* tetragonal MgRuSn4 (space group I4/mcm): HSE06 + spin-orbit coupling undoped Seebeck coefficient with scattering by density of states (300 K) 62 μV/K, undoped Seebeck coefficient with scattering by density of states (600 K) 85 μV/K, undoped Seebeck coefficient with scattering by density of states (900 K) 85 μV/K
* triclinic C18H14N2O4 (space group P-1): r2SCAN+rVV10 elastic constant (C24) -26.2 GPa, elastic constant (C25) 20.7 GPa, elastic constant (C26) -35.8 GPa, elastic constant (C34) -3.8 GPa, elastic constant (C35) 4.3 GPa, elastic constant (C36) -5.2 GPa
* orthorhombic CdZn2SSe2 (space group Imm2): DFT-PBEsol volume 23 Å³/atom
* LaScO3/BaZr0.75Ti0.25O3 on BaZr0.75Ti0.25O3(001): a dielectric-dependent hybrid + spin-orbit coupling hole barrier from the first layer into the second 0.091 eV, calculated first layer's gap 5.994 eV, calculated second layer's gap 4.255 eV
* Zr3IrS (space group Cmcm): DFT (r2SCAN) states at the Fermi level per eV per atom of its element (Zr 4d) 0.47, states at the Fermi level per eV per atom of its element (Ir 5d) 0.28, states at the Fermi level per eV per atom of its element (S 3p) 0.048
* monoclinic La4BiSbAs2 (space group P2/m): r2SCAN+rVV10 (remark: metallic, and in good metals electrons carry most of the heat) bulk over shear modulus 1.69, longitudinal sound speed 4.11 km/s, transverse sound speed 2.36 km/s, mean sound speed 2.62 km/s, Debye temperature 245 K, minimum lattice thermal conductivity 0.48 W/(m K)
* triclinic C24H26N4O6S2 (space group P-1): r2SCAN+rVV10 bulk modulus 14 GPa
* tetragonal PbMgSnBr6 (space group P42nm): r2SCAN+rVV10 volume 33 Å³/atom
* tetragonal Ta2RuPtSn2 (space group I-42d), ruthenium-site vacancy (V_Ru): r2SCAN with HSE06 band edges (remark: further charges may be stable) transition level above valence band (+2/+1) 1.14 eV, transition level below conduction band (+2/+1) 0.30 eV, transition level above valence band (+1/0) 1.25 eV, transition level below conduction band (+1/0) 0.19 eV
* hexagonal SnBr2 (stannous bromide) (space group P63/m): r2SCAN+rVV10 energy above hull 0.0 meV/atom, cohesive energy 2.97 eV/atom, density 4.85 g/cm³, formation energy with spin-orbit coupling -0.816 eV/atom; vs experiment: SnBr2 (Pnma): cohesive energy = 2.71 eV per atom (heats of formation), density = 4.92 g/cm³, formation enthalpy = -63.6 kcal/mol (single crystal, 298 K)
* rhombohedral In7N3Sb4 (space group R3): PET-OMAD-S (machine-learned potential) lowest optical phonon at the zone centre (negative if imaginary) 38.48 cm⁻¹
* rhombohedral Ag2Zn3Ga3 (space group R32): DFT-PBEsol energy of formation 0.0 eV/atom